{"formula": "F-43m SiC(110) on P-4m2 CdZnTe2(112) [zincblende (110)]", "xc": "r2SCAN+rVV10", "work of separation W_sep [J/m2]": 1.19, "smallest cross-interface atomic separation [Å]": 2.04, "dipole-induced potential shift at the interface [eV]": 0.445}
{"formula": "BaTiO3(11-20) [R3m]/CaCN2(11-20) [R-3m]", "xc": "r2SCAN+rVV10", "work of separation W_sep [J/m2]": 1.20, "smallest cross-interface atomic separation [Å]": 2.16, "dipole-induced potential shift at the interface [eV]": 0.58}
{"formula": "MoB(001) [I4_1/amd]/MgO(100) [Fm-3m]", "xc": "r2SCAN+rVV10", "remark": "this method failed a lab check: work of separation", "work of separation W_sep [J/m2]": 0.678}
{"formula": "Cd(0001) [P6_3/mmc]/CaF2(111) [Fm-3m]", "xc": "r2SCAN+rVV10", "remark": "this method failed a lab check: work of separation", "work of separation W_sep [J/m2]": 0.34}
{"formula": "Na2S(110) [Fm-3m]/ZrOS(110) [P2_13]", "xc": "r2SCAN+rVV10", "work of separation W_sep [J/m2]": 0.916, "smallest cross-interface atomic separation [Å]": 2.33, "dipole-induced potential shift at the interface [eV]": -1.28}
{"formula": "Pm-3m ScPt(110) on C2/c Ta2O5(110)", "xc": "r2SCAN+rVV10", "remark": "this method failed a lab check: work of separation", "work of separation W_sep [J/m2]": 1.77}
{"formula": "ZnSiN2(100) [Pna2_1]/ZnO(10-10) [P6_3mc]", "xc": "r2SCAN+rVV10", "work of separation W_sep [J/m2]": 3.26, "smallest cross-interface atomic separation [Å]": 1.71, "dipole-induced potential shift at the interface [eV]": 0.615}
{"formula": "Ag(111) on Mo2N(001) (anti-anatase structure)", "xc": "r2SCAN+rVV10", "work of separation W_sep [J/m2]": 2.22, "effective work of adhesion min(W_sep, 2γ_metal) [J/m2]": 2.22, "contact angle θ [°]": 38, "interfacial separation [Å]": 2.39}
{"formula": "Pnma GeSe(001) on Pnma GdScO3(100)", "xc": "r2SCAN+rVV10", "work of separation W_sep [J/m2]": 0.552, "smallest cross-interface atomic separation [Å]": 1.94, "dipole-induced potential shift at the interface [eV]": 0.891}
{"formula": "PbF2(111) [Fm-3m]/As2Te3(001) [C2/m]", "xc": "r2SCAN+rVV10", "work of separation W_sep [J/m2]": 0.296, "smallest cross-interface atomic separation [Å]": 2.91, "dipole-induced potential shift at the interface [eV]": 0.180}
{"formula": "R-3m LiPb(11-20) on P2/c GdTaO4(001), fit 3", "xc": "r2SCAN+rVV10", "remark": "this method failed a lab check: work of separation", "work of separation W_sep [J/m2]": 0.939}
{"formula": "Cu3VSe4(110) [P-43m]/Si(110) [Fd-3m], fit 2", "xc": "r2SCAN+rVV10", "work of separation W_sep [J/m2]": 1.18, "smallest cross-interface atomic separation [Å]": 2.27, "dipole-induced potential shift at the interface [eV]": -0.814}
{"formula": "ScSb(100) [Fm-3m]/AgAlO2(10-10) [P6_3/mmc]", "xc": "r2SCAN+rVV10", "remark": "this method failed a lab check: work of separation", "work of separation W_sep [J/m2]": 1.02}
{"formula": "Yb3Si5(10-10) [P-62m]/CdBr2(0001) [P6_3mc] [4H polytype]", "xc": "r2SCAN+rVV10", "remark": "this method failed a lab check: work of separation", "work of separation W_sep [J/m2]": 0.36}
{"formula": "Ba4Ta2O9(10-10) [P6_3/m]/InOF(101) [Fddd]", "xc": "r2SCAN+rVV10", "work of separation W_sep [J/m2]": 0.82, "smallest cross-interface atomic separation [Å]": 2.06, "dipole-induced potential shift at the interface [eV]": -1.51}
{"formula": "Sn(100) [I4_1/amd]/TbMg(100) [Pm-3m]", "xc": "r2SCAN+rVV10", "work of separation W_sep [J/m2]": 2.38, "smallest cross-interface atomic separation [Å]": 2.96, "Φ(Sn) − Φ(TbMg) [eV]": 1.17}
{"formula": "CsF(110) [Fm-3m]/BaSnO3(110) [Pm-3m], fit 3", "xc": "r2SCAN+rVV10", "work of separation W_sep [J/m2]": 0.926, "smallest cross-interface atomic separation [Å]": 2.55, "dipole-induced potential shift at the interface [eV]": -1.94}
{"formula": "CdTe(110) [F-43m]/KNdTe2(10-14) [R-3m]", "xc": "r2SCAN+rVV10", "work of separation W_sep [J/m2]": 0.415, "smallest cross-interface atomic separation [Å]": 2.92, "dipole-induced potential shift at the interface [eV]": 0.786}
{"formula": "P21/m Pt6Si5(001) on P63/mmc SrAgP(10-10)", "xc": "r2SCAN+rVV10", "remark": "this method failed a lab check: work of separation", "work of separation W_sep [J/m2]": 1.56}
{"formula": "CuTe(001) [Pmmn]/SnF4(001) [I4/mmm]", "xc": "r2SCAN+rVV10", "remark": "this method failed a lab check: work of separation", "work of separation W_sep [J/m2]": 0.30}
{"formula": "interface between Nb(110) and polar orthorhombic hafnia-type ZrO2(210)", "xc": "r2SCAN+rVV10", "remark": "this method failed a lab check: a work of adhesion's change between two substrates", "work of separation W_sep [J/m2]": 1.73, "effective work of adhesion min(W_sep, 2γ_metal) [J/m2]": 1.73, "contact angle θ [°]": 107}
{"formula": "Si(110) [Fd-3m]/Ba2TiO4(10-1) [P2_1/c]", "xc": "r2SCAN+rVV10", "work of separation W_sep [J/m2]": 1.72, "smallest cross-interface atomic separation [Å]": 1.70, "dipole-induced potential shift at the interface [eV]": 2.76}
{"formula": "Nb(110) [Im-3m]/NbTe4(110) [P4/mcc], fit 2", "xc": "r2SCAN+rVV10", "work of separation W_sep [J/m2]": 2.36, "smallest cross-interface atomic separation [Å]": 2.71, "Φ(Nb) − Φ(NbTe4) [eV]": 0.670}
{"formula": "interface between Sn(100) and YOF(0001)", "xc": "r2SCAN+rVV10", "remark": "this method failed a lab check: a work of adhesion's change between two substrates", "work of separation W_sep [J/m2]": 0.31, "effective work of adhesion min(W_sep, 2γ_metal) [J/m2]": 0.31, "contact angle θ [°]": 119}